Calculated properties

Formula & Theory & Remark & Phonon thermal conductivity at 300 K [W/mK] \\
\hline
amorphous Fe50Sn50 & r²SCAN & a learned potential made the glass; the alloy has partly unmixed; this method failed its lab check & 0.35 \\
amorphous W68Fe16Mo16 & r²SCAN & a learned potential made the glass; some cells are partly ordered; this method failed its lab check & 0.56 \\
amorphous Mn41Co40B19 & r²SCAN & a learned potential made the glass; this method failed its lab check & 0.85 \\